Calculated properties

LDA gives trigonal elemental selenium (remark: doubtful: it relaxed to a cell whose proportions differ from the given one's by over 8%) a volume of the unit cell of 69.02 Å³ and a number of atoms in the cell of 3.

LDA gives K4HgAs2 [R-3m] a volume of the unit cell (hexagonal axes, Z = 3) of 732.6 Å³.

MACE-MPA-0 (machine-learned potential) gives CoNiAl5 [Cm] a volume of the unit cell (Z = 2) of 193.5 Å³.

Stillinger-Weber (force field) gives ordered Cd0.5Hg0.5Te [I-42d] a volume of the unit cell of 541.4 Å³, a number of atoms in the cell of 16 and a volume per atom of 33.84 Å³.

r2SCAN gives Ca3Co4Si4 [I-43m] a volume of the unit cell of 355.7 Å³ and a number of atoms in the cell of 22.

PET-OMat-S (machine-learned potential) gives TiTaNi2Si4 [P2/m] a volume of the unit cell (8 atoms) of 109.8 Å³ and a volume per atom of 13.72 Å³.

B3LYP gives TlCu16B15S32 [P-4] a volume of the unit cell of 977.9 Å³, a number of atoms in the cell of 64 and a volume per atom of 15.28 Å³.

r2SCAN predicts that Ba5O4Te [Cmmm] has a volume of the unit cell (Z = 2) of 542.6 Å³.

r2SCAN gives NaPdSn [Pnma] a volume of the unit cell of 261.0 Å³ and a number of atoms in the cell of 12.

r2SCAN predicts that NaSe [Immm] has a volume of the unit cell of 198.5 Å³ and a number of atoms in the cell of 8.

r2SCAN predicts that NiAg4O [I4/mmm] has a volume of the unit cell of 179.2 Å³ and a number of atoms in the cell of 12.

r²SCAN+U gives Fe2TiO5 [C2] a volume of the unit cell of 331.2 Å³ and a number of formula units Z of 4.